| compound | symmetry | theory | remark | result |
|---|---|---|---|---|
| Zr3TiS | Pm-3m | PBEsol+DMFT | - | electronic heat capacity coefficient γ 14.125 mJ/(mol K²) |
| MnAu3Zn5 | P63/mcm | r2SCAN | - | energy above hull 23 meV/atom; cohesive energy 2.52 eV/atom; states at Fermi level 0.22 per eV per atom; unenhanced Sommerfeld coefficient 4.59 mJ/(mol K²); density 11.59 g/cm³; formation energy with spin-orbit coupling -0.210 eV/atom |
| TaMoGaC | P-3m1 | r2SCAN | - | energy above hull 83 meV/atom; cohesive energy 6.36 eV/atom; states at Fermi level 0.43 per eV per atom; unenhanced Sommerfeld coefficient 4.08 mJ/(mol K²); density 10.86 g/cm³; formation energy with spin-orbit coupling -0.354 eV/atom |
| BiZn2SbO6 | R3 | r2SCAN | - | isochoric heat capacity (50 K) 46 J/(mol K); isochoric heat capacity (100 K) 96 J/(mol K); isochoric heat capacity (200 K) 163 J/(mol K); isochoric heat capacity (298 K) 199 J/(mol K); isochoric heat capacity (600 K) 234 J/(mol K); isochoric heat capacity (1000 K) 244 J/(mol K) |
| Mg3Ni2Ga | Fd-3m | r2SCAN | - | vibrational entropy (50 K) 9.0 J/(mol K); vibrational entropy (100 K) 45.0 J/(mol K); vibrational entropy (200 K) 118.2 J/(mol K); vibrational entropy (298 K) 171.0 J/(mol K); vibrational entropy (600 K) 271.2 J/(mol K); vibrational entropy (1000 K) 346.8 J/(mol K) |
| Ga5AlSn | P4/mmm | r2SCAN | - | energy above hull 136 meV/atom; cohesive energy 2.87 eV/atom; states at Fermi level 0.38 per eV per atom; unenhanced Sommerfeld coefficient 6.23 mJ/(mol K²); density 5.92 g/cm³; formation energy with spin-orbit coupling 0.137 eV/atom |
| Zn4In | Cmcm | r2SCAN | - | energy above hull 69 meV/atom; cohesive energy 1.59 eV/atom; states at Fermi level 0.32 per eV per atom; unenhanced Sommerfeld coefficient 3.75 mJ/(mol K²); density 7.43 g/cm³ |
| Si0.78Y0.22O0.374N1.011 glass | - | r2SCAN+rVV10 | a learned potential made the glass | vibrational entropy at 300 K 1.55 k_B per atom; zero-point energy 100 meV/atom |